orthorhombic ordered Mg₀.₅Zn₀.₅S [Pna2₁] by HSE06 -> complexity factor of the electrons in HSE06 1, electron mass in HSE06, in the lightest direction 0.23 mₑ, electron mass in HSE06, in the heaviest direction 0.25 mₑ, least vertical distance from the electrons' band to the next, near its edge, in HSE06 0.98 eV, assured complexity factor of the electrons in HSE06 1, assured density-of-states mass of the electrons in HSE06 0.24 mₑ